Simulation summary

With HSE06, we obtain for a H vacancy in NH4CsF2 [Pnma, #62] (8d site (0.17, 0.55, 0.44)) (remark: further charges may be stable) a transition level ε(+/-) measured from the VBM of 3.20 eV and a transition level ε(+/-) measured down from the CBM of 4.52 eV.

Calculations on the N-H pair (N_O–H_i) in bixbyite yttrium sesquioxide with r²SCAN yield a transition level ε(4+/3+) measured from the VBM of 0.23 eV, a transition level ε(3+/0) measured from the VBM of 0.41 eV and a transition level ε(0/2-) measured from the VBM of 3.71 eV.

Calculations on the F-H pair (F_O–H_i) in monoclinic hafnium(IV) oxide with HSE06 yield a transition level ε(2+/0) measured from the VBM of 3.77 eV, a transition level ε(2+/0) measured down from the CBM of 1.92 eV, a transition level ε(0/2-) measured from the VBM of 5.52 eV and a transition level ε(0/2-) measured down from the CBM of 0.16 eV.

Calculations on a Ca vacancy in orthorhombic calcium metagermanate perovskite with HSE06 yield a transition level ε(2+/2-) measured from the VBM of 1.10 eV and a transition level ε(2+/2-) measured down from the CBM of 2.79 eV.

Calculations on an O vacancy in La2(SeO3)3 (lanthanum(III) selenite) [Pnma, #62] (8d site (0.07, 0.04, 0.85)) with HSE06 (remark: further charges may be stable) yield a transition level ε(2+/+) measured from the VBM of 1.54 eV, a transition level ε(2+/+) measured down from the CBM of 3.52 eV, a transition level ε(+/0) measured from the VBM of 2.25 eV and a transition level ε(+/0) measured down from the CBM of 2.81 eV.

Calculations on a H vacancy in Nd(SO4)(OH) (neodymium sulfate hydroxide) [P2_1/c, #14] with HSE06 (remark: 4f levels left out) yield a transition level ε(+/0) measured from the VBM of 1.37 eV, a transition level ε(+/0) measured down from the CBM of 6.01 eV, a transition level ε(0/-) measured from the VBM of 2.28 eV and a transition level ε(0/-) measured down from the CBM of 5.10 eV.

With HSE06, we obtain for Ge on La's site next to a vacancy of La in hexagonal La2O3 [P-3m1] (remark: the host may rearrange around Ge_La–v_La(-4); Ge_La–v_La(-4) may not be converged; some electrons of Ge_La–v_La(-6) may be the host's own; Ge_La–v_La(-6) may not be converged; Ge_La–v_La can rearrange into a lower defect; the host may rearrange around Ge_La–v_La(-6)) a transition level ε(4-/6-) measured from the VBM of 4.89 eV and a transition level ε(4-/6-) measured down from the CBM of 0.41 eV.

With r2SCAN+rVV10 with HSE06 band edges, we obtain for Cd vacancy in HgCdS2 [Pmn21] a transition level ε(2+/0) measured from the VBM of 0.53 eV, a transition level ε(2+/0) measured down from the CBM of 0.71 eV, a transition level ε(0/2-) measured from the VBM of 0.75 eV and a transition level ε(0/2-) measured down from the CBM of 0.49 eV.

With HSE06, we obtain for Sn on Bi's site in Ba2BiSbO6 [C2/m] a transition level ε(+/-) measured from the VBM of 2.13 eV and a transition level ε(+/-) measured down from the CBM of 0.68 eV.

Calculations on Tm on Cd's site in Ag2CdSiTeSe3 [Cm] with r2SCAN+rVV10 with HSE06 band edges (remark: 4f levels left out) yield a transition level ε(+/0) measured from the VBM of 1.19 eV and a transition level ε(+/0) measured down from the CBM of 0.02 eV.

With r2SCAN with HSE06 band edges, we obtain for a Te self-interstitial in BaPdTeO6 [P312, #149] (remark: further charges may be stable) a transition level ε(4+/3+) measured from the VBM of 0.99 eV, a transition level ε(4+/3+) measured down from the CBM of 2.32 eV, a transition level ε(3+/2+) measured from the VBM of 1.23 eV, a transition level ε(3+/2+) measured down from the CBM of 2.09 eV and a transition level ε(2+/+) measured from the VBM of 1.58 eV.

Calculations on a Cu vacancy in Cu2CdSiS4 [Pmn2_1, #31] with HSE06 yield a transition level ε(0/-) measured from the VBM of 0.13 eV and a transition level ε(0/-) measured down from the CBM of 2.20 eV.

With HSE06, we obtain for an O self-interstitial in baddeleyite-type niobium(V) oxynitride [P2_1/c, #14] a transition level ε(4+/3+) measured from the VBM of 0.86 eV, a transition level ε(4+/3+) measured down from the CBM of 1.91 eV, a transition level ε(3+/2+) measured from the VBM of 0.86 eV and a transition level ε(3+/2+) measured down from the CBM of 1.90 eV.

Calculations on C on Al's site next to Ga on Al's site in α-Al2O3 [R-3c] with r²SCAN (remark: C_Al–Ga_Al(-1) has rearranged away from the named sites; C_Al–Ga_Al(-4) has rearranged away from the named sites; the host may rearrange around C_Al–Ga_Al(-4); C_Al–Ga_Al(-4) may not be converged) yield a transition level ε(-/4-) measured from the VBM of 5.19 eV.

With HSE06, we obtain for the Si-vacancy pair (Si_Al–V_As) in AlAs (aluminium arsenide) (remark: Si_Al–v_As(-2) can rearrange into a lower defect; Si_Al–v_As can rearrange into a lower defect; at or just beyond a band edge in HSE06) a transition level ε(-/2-) measured from the VBM of 2.14 eV and a transition level ε(-/2-) measured down from the CBM of -0.04 eV.

Calculations on a P atom occupying an Al site in La20Al20O60 glass (arithmetic mean over sites) with HSE06 (remark: this method failed its lab check; a learned potential made the glass) yield a transition level ε(0/-) measured from the VBM of 4.92 eV, a transition level ε(0/-) measured down from the CBM of 0.35 eV, a transition level ε(2+/0) measured from the VBM of 3.67 eV and a transition level ε(2+/0) measured down from the CBM of 1.60 eV.

With DD-RSH-CAM, we obtain for Zr on In's site in Bi3InSn2Se8 [C2/m] a transition level ε(+/0) measured from the VBM of 0.60 eV and a transition level ε(+/0) measured down from the CBM of 0.00 eV.

With HSE06, we obtain for a F atom occupying a S lattice site in AgGaGeS4 (silver gallium germanium sulfide) [I-4, #82] a transition level ε(+/-) measured from the VBM of 1.64 eV and a transition level ε(+/-) measured down from the CBM of 1.43 eV.

With r2SCAN with HSE06 band edges, we obtain for a Nb atom occupying a Hf lattice site in Na5Hf2F13 [C2/m, #12] a transition level ε(0/-) measured from the VBM of 6.84 eV.

With HSE06, we obtain for electrons trapped by the film itself in La18.18Hf18.18O63.64 glass (arithmetic mean over sites) (remark: this method failed its lab check; a learned potential made the glass) a transition level ε(0/-) measured from the VBM of 4.60 eV, a transition level ε(0/-) measured down from the CBM of 0.73 eV, a transition level ε(-/2-) measured from the VBM of 4.76 eV, a transition level ε(-/2-) measured down from the CBM of 0.57 eV, a transition level ε(0/2-) measured from the VBM of 4.68 eV and a transition level ε(0/2-) measured down from the CBM of 0.65 eV.

Calculations on Ni on Zn's site in Zn3TeS2 [Cc] (site 4a at 0.04 0.4 0.03) with HSE06 yield a transition level ε(0/-) measured from the VBM of 1.65 eV and a transition level ε(0/-) measured down from the CBM of 0.93 eV.

With HSE06, we obtain for Se vacancy in W7MoSe16 [P-6m2] (site 6n at 0.5 0.5 0.37) a transition level ε(0/-) measured from the VBM of 1.02 eV and a transition level ε(0/-) measured down from the CBM of 0.47 eV.

Calculations on a Mg atom occupying an Al lattice site in Ba2CaAl2P4 [C2/m, #12] with HSE06 yield a transition level ε(0/-) measured from the VBM of 0.04 eV and a transition level ε(0/-) measured down from the CBM of 0.97 eV.

Calculations on Mg on Cu's site in Cu2O [Pn-3m] with HSE06 (remark: the host may rearrange around Mg_Cu(-1)) yield a transition level ε(0/-) measured from the VBM of 1.83 eV and a transition level ε(0/-) measured down from the CBM of 0.20 eV.

With HSE06, we obtain for a N vacancy in Ca(SCN)2 (calcium thiocyanate) [C2/c, #15] a transition level ε(+/0) measured from the VBM of 2.14 eV, a transition level ε(+/0) measured down from the CBM of 2.46 eV, a transition level ε(0/2-) measured from the VBM of 3.17 eV, a transition level ε(0/2-) measured down from the CBM of 1.43 eV, a transition level ε(2-/3-) measured from the VBM of 4.23 eV and a transition level ε(2-/3-) measured down from the CBM of 0.37 eV.

Calculations on In on Cd's site in HgCd2S3 [Cc] (site 4a at 0.5 0.08 0.5) with DD-RSH-CAM yield a transition level ε(+/0) measured from the VBM of 1.92 eV and a transition level ε(+/0) measured down from the CBM of 0.01 eV.

With r2SCAN+rVV10 with HSE06 band edges, we obtain for a N vacancy in C10H12CdN4O4 [P-1, #2] (2i Wyckoff site with reduced coordinates (0.23, 0.12, 0.24)) a transition level ε(+/0) measured from the VBM of 0.39 eV, a transition level ε(+/0) measured down from the CBM of 4.55 eV, a transition level ε(0/-) measured from the VBM of 2.52 eV and a transition level ε(0/-) measured down from the CBM of 2.42 eV.

With DD-RSH-CAM, we obtain for a Na atom occupying a Zr lattice site in monoclinic zirconium(IV) oxide [P2_1/c, #14] (remark: further charges may be stable) a transition level ε(+/0) measured from the VBM of 1.38 eV, a transition level ε(+/0) measured down from the CBM of 4.89 eV, a transition level ε(0/3-) measured from the VBM of 2.30 eV and a transition level ε(0/3-) measured down from the CBM of 3.97 eV.

Calculations on an Y vacancy in Y2Se3 (diyttrium triselenide) [Fddd, #70] (at (x, y, z) = (0.12, 0.12, 0.38), Wyckoff 16g) with HSE06 yield a transition level ε(-/3-) measured from the VBM of 1.06 eV and a transition level ε(-/3-) measured down from the CBM of 1.02 eV.

Calculations on an O atom occupying an As lattice site in K3Ag3As2 [R-3m, #166] with HSE06 yield a transition level ε(+/-) measured from the VBM of 1.47 eV and a transition level ε(+/-) measured down from the CBM of 0.17 eV.

Calculations on Si vacancy in thortveitite (Sc2Si2O7) [C2/m] with r2SCAN with HSE06 band edges (remark: further charges may be stable) yield a transition level ε(2+/+) measured from the VBM of 1.49 eV, a transition level ε(2+/+) measured down from the CBM of 4.90 eV, a transition level ε(+/0) measured from the VBM of 2.40 eV, a transition level ε(+/0) measured down from the CBM of 3.99 eV, a transition level ε(0/2-) measured from the VBM of 3.02 eV and a transition level ε(0/2-) measured down from the CBM of 3.37 eV.

Calculations on a Zn self-interstitial in ZnTe (zinc telluride) with HSE06 yield a transition level ε(2+/+) measured from the VBM of 1.14 eV, a transition level ε(2+/+) measured down from the CBM of 1.18 eV, a transition level ε(+/0) measured from the VBM of 1.36 eV and a transition level ε(+/0) measured down from the CBM of 0.96 eV.